{"compound": "(TiO2)0.571(HfO2)0.286(La2O3)0.143 glass", "method": "r2SCAN+rVV10", "remark": "a learned potential made the glass", "mass per unit volume [g/cm³]": 5.95}
{"compound": "MgPtIn2", "space_group": "#63", "method": "DFT (r2SCAN)", "bare plasma frequency ω_pl [eV]": 5.89, "Fermi-surface rms average of v_F [×10⁵ m/s]": 8.91, "ρ·λ [×10⁻¹⁶ Ω m²]": 13.4, "plasma frequency along the direction where it is lowest [eV]": 4.70, "Drude plasma energy (maximum over directions) [eV]": 6.71, "resistivity × MFP along the best axis [×10⁻¹⁶ Ω m²]": 10.8}
{"compound": "NaSn(HPO4)F", "space_group": "#62", "method": "r2SCAN+rVV10 and r2SCAN", "Fröhlich coupling constant α for electrons": 6.03, "hole–LO-phonon Fröhlich coupling α_h": 6.88, "averaged LO-phonon energy E_LO [meV]": 39}
{"compound": "SrLaTiO4", "space_group": "#39", "method": "r2SCAN+U", "conduction-band effective mass [m0]": 1.10}